First-principles data

strontium dihydroxide (Sr(OH)2) (Aea2, orthorhombic); HSE; calculated minimum direct band gap 5.61 eV